DFT results

formula, space group, case, method, result
"P-4m2 InGaAs2(001) [zincblende (100)]/F-43m cadmium selenide (100) junction, fit 4", -, -, r2SCAN+rVV10, min. cross-interface atomic distance 2.59 Å
orthorhombic Ba2Pt2Zn, Immm, -, DFT-r2SCAN, N(E_F) including spin-orbit coupling 0.54 per eV per atom
trigonal AgCoRhF6, P312, T/K = 300, r2SCAN+U, median speed of heat-carrying phonons along the lowest-κ direction 1.2 km s⁻¹; κ-weighted median phonon lifetime for transport along the least conductive direction 5.0 ps
orthorhombic Ge2Si, Imma, -, DFT-r2SCAN, E_f 0.01 eV atom⁻¹
cubic Ag3CuSe2, I4132, -, DFT-r2SCAN, CBM effective mass 0.12 m_e
hexagonal LuCuAl, P63/mmc, -, DFT (LDA), mean density of states in a window of roughly ±0.2 eV centred on E_F 0.602 states/eV per atom
BeCdZnSe3, Imm2, -2.4% uniaxial strain along [010], MACE-MPA-0 (machine-learned potential), mean atomic volume 23.0 Å^3/atom
InCuAl2O4, P-6m2, -, DFT-r2SCAN, lowest zone-center optical phonon frequency (negative if imaginary) 60.28 cm^-1